iodine (Immm) was studied in r2SCAN+rVV10, where its cohesive energy of the solid equals 1.37 eV atom⁻¹, its DOS at the Fermi level equals 0.47 per eV per atom, its Sommerfeld parameter γ from the bare DOS at E$_F$ equals 1.34 ×10⁻⁴ k_B/K per atom, its ρ$_{calc}$ equals 5.24 g/cm³ and its ΔH$_f$ (incl. SOC) equals 0.067 eV atom⁻¹. Experiment gives I (Cmce) a cohesive energy of 1.107 eV per atom (sublimation enthalpy at 298 K). Experiment gives I2 (orthorhombic, Cmce) a density of 4.93 g/cm³ (293 K).

ordered Ba$_{0.75}$Ca$_{0.25}$ (P2/m) was studied in r²SCAN, where its cohesive energy of the solid equals 2.04 eV atom⁻¹, its DOS at the Fermi level equals 1.08 per eV per atom, its Sommerfeld parameter γ from the bare DOS at E$_F$ equals 2.54 mJ/(mol K²) and its ρ$_{calc}$ equals 3.18 g/cm³.